First-principles data

Q: What does HSE06 give for tetragonal Ti₃Ni₄Bi₄ (space group I4̄2m, #121)?
A: The unit cell volume (Z = 2) is 424.2 Å³.

Q: What does HSE06 give for rhombohedral AgLaO₂ (space group R3̄m, #166)?
A: The unit cell volume (hexagonal axes) is 233.1 Å³, the number of atoms in the cell is 12 and the volume per atom is 19.43 Å³.